Computed values

DFT (r2SCAN) run on tetragonal Y₄NiRu₃ (I4/mmm) finished: magnetisation μ0M = 0.025 T, spin polarization P at the Fermi energy = 3 %
DFT (r2SCAN) run on tetragonal Ti₂CrNi₉ (P4/mmm) finished: magnetisation μ0M = 0.22 T, spin polarization P at the Fermi energy = 89 %
r2SCAN+U run on YMn7O12 (Im-3) finished: magnetisation μ0M = 1.59 T, spin polarization P at the Fermi energy = 100 %
DFT (r2SCAN) run on cubic ZnMn₂S₄ (Fd3̄m) finished: magnetisation μ0M = 0.72 T, spin polarization P at the Fermi energy = 100 %
DFT (r2SCAN) run on La4Cu3Au (Pmm2) finished: magnetisation μ0M = 0.012 T, spin polarization P at the Fermi energy = 9 %
DFT (r2SCAN) run on Cu9Ta16O48 (Fmmm) finished: magnetisation μ0M = 0.096 T, spin polarization P at the Fermi energy = -100 %
DFT (r2SCAN) run on Y5Cu2Ga (I4/mcm) finished: magnetisation μ0M = 0.049 T, spin polarization P at the Fermi energy = -3 %
r2SCAN+rVV10 run on orthorhombic KCeUS₄ (Imma) finished: magnetisation μ0M = 0.11 T
DFT (r2SCAN) run on cubic Sc₁₂Fe₆Al (Im3̄) finished: magnetisation μ0M = 0.26 T, spin polarization P at the Fermi energy = -19 %
r2SCAN+U run on monoclinic CeTaO₄ finished: magnetisation μ0M = 0.14 T
DFT (r2SCAN) run on orthorhombic Mn₆Si₅ (Ibam) finished: magnetisation μ0M = 1.29 T, spin polarization P at the Fermi energy = -18 %
DFT (r2SCAN) run on Fe2Ni5Al (I4/mmm) finished: magnetisation μ0M = 1.04 T, spin polarization P at the Fermi energy = -37 %
DFT (r2SCAN) run on rhombohedral Ca₂Mn₂Ni₁₅ (R3̄m) finished: magnetisation μ0M = 0.79 T, spin polarization P at the Fermi energy = -67 %
r2SCAN+U run on monoclinic RbPuBrCl₃ (C2/m) finished: magnetisation μ0M = 0.30 T
DFT (r2SCAN) run on tetragonal Ta₃Mn₃N (I4₁md) finished: magnetisation μ0M = 0.32 T, spin polarization P at the Fermi energy = 22 %
r2SCAN+U run on KMg4Mn6O15 (Im-3m) finished: magnetisation μ0M = 0.86 T, spin polarization P at the Fermi energy = 100 %
DFT (r2SCAN) run on hexagonal Sc₃Hf₃MnTe₂ (P6̄2m) finished: magnetisation μ0M = 0.19 T, spin polarization P at the Fermi energy = 3 %
DFT (r2SCAN) run on orthorhombic YRuIr (Imma) finished: magnetisation μ0M = 0.069 T, spin polarization P at the Fermi energy = -6 %
DFT (r2SCAN) run on Ce3S4 (I-43d) finished: magnetisation μ0M = 0.28 T
DFT (r2SCAN) run on cubic MnCo₃C (Pm3̄m) finished: magnetisation μ0M = 1.70 T, spin polarization P at the Fermi energy = 56 %
DFT (r2SCAN) run on orthorhombic Ba₄Ag (Fdd2) finished: magnetisation μ0M = 0.026 T
DFT (r2SCAN) run on cubic Co₁₀GaB₃ (Fm3̄m) finished: magnetisation μ0M = 1.06 T, spin polarization P at the Fermi energy = -68 %
r2SCAN+rVV10 run on orthorhombic Cs₂MnVS₄ (Fddd) finished: magnetisation μ0M = 0.19 T
r2SCAN+rVV10 run on rhombohedral BaCaPdAl (R3m) finished: magnetisation μ0M = 0.066 T, spin polarization P at the Fermi energy = 0.0 %